First-principles data

- monoclinic Tl3Sr2USe6 (#12): r2SCAN+rVV10 ⟨q_Bader⟩(Tl) 0.56 e, ⟨q_Bader⟩(Sr) 1.50 e, ⟨q_Bader⟩(U) 1.99 e, ⟨q_Bader⟩(Se) -1.11 e
- Ba5Se4S (Immm): r2SCAN+rVV10 heat of formation -2.4 eV/atom
- triclinic Ag2AlGaSSe3 (#1): PBEsol frequency of the lowest Γ-point optical mode (negative values denote imaginary frequencies) 23.45 cm^-1
- orthorhombic C4H4N4O2 (#56): r2SCAN+rVV10 principal EFG component Vzz at the O site -21.4 ×10²¹ V/m², EFG asymmetry parameter η at the O site 0.77, abs(CQ) for O 13.3 MHz, highest ν_NQR(O) 3.64 MHz
- 2H-MoS2 (#194), Se_S–V_S complex: HSE06 (remark: Se_S–v_S(-1) has its parts in two layers) association energy (n-type limit, EF = Ec, positive means attraction) 0.00 eV
- monoclinic KAgMoBr6 (#15): r2SCAN+U+rVV10 n-type DOS effective mass 6.4 mₑ, effective DOS Nc (T = 300 K) 4e+20 per cm³, separation between the lowest conduction band and the next one of the same spin 0.00 eV, hole effective mass mh* 11 mₑ, effective hole mass for density of states calculations 9.5 mₑ, effective density of states in the valence band at 300 K 7.4e+20 per cm³
- MgAl2O4 (Cmcm), Cr on Mg's site: r2SCAN with HSE06 band edges E(2+/1+) - E_VBM 1.13 eV, E_CBM - E(2+/1+) 5.99 eV, E(1+/0) - E_VBM 3.85 eV, E_CBM - E(1+/0) 3.27 eV
- tetragonal Ag2MnSiS4 (#121): r2SCAN bulk elastic modulus 64 GPa
- Rb3Y3TiSe8 (R-3m): r2SCAN+rVV10 principal EFG component Vzz at the Rb site -6.23 ×10²¹ V/m², EFG asymmetry parameter η at the Rb site 0.24, abs(CQ) for Rb 20.1 MHz, highest ν_NQR(Rb) 10.1 MHz, principal EFG component Vzz at the Y site 2.34 ×10²¹ V/m², EFG asymmetry parameter η at the Y site 0.31
- SiB3 (Imma), P on Si's site, site 8i at 0.23 0.25 0.56, in the growth that favours it most: r2SCAN with HSE06 band edges (remark: further charges may be stable) ΔHf (EF = E_VBM + Eg/2) 1.24 eV
- orthorhombic LaPtGe2 (#63): r2SCAN+SOC (remark: doubtful: it includes the strain energy of another functional's geometry) heat of formation -1.0 eV/atom
- LaY3Se4 (Pm-3m): PBEsol bulk elastic modulus 84 GPa
- monoclinic MoSn2S5Se (#8): rev-vdW-DF2 heat of formation -0.5 eV/atom
- rhombohedral Mg2STe (#160), point defect V_Mg^{×} (next to 1 S and 3 Te), 64-atom simulation cell, with respect to the elemental phases: PBEsol+D3(BJ) (remark: doubtful: it includes the strain energy of another functional's geometry) E_form 3.6 eV
- monoclinic Ca2HfTiO6 (#14), positive charge carriers (holes): HSE06 + spin-orbit coupling peak thermoelectric power factor per relaxation time at 300 K 9.7 ×10¹⁰ W/(m K² s), peak thermoelectric power factor per relaxation time at 600 K 25 ×10¹⁰ W/(m K² s), peak thermoelectric power factor per relaxation time at 900 K 33 ×10¹⁰ W/(m K² s)
- stannite Ag2ZnSnS4 (001)/orthorhombic perovskite NaMgF3 (010) stack: r2SCAN+rVV10 ideal work of separation (W_sep) 0.506 J m-2, minimum distance across the interface d_min 2.39 Å, interface dipole barrier 0.144 eV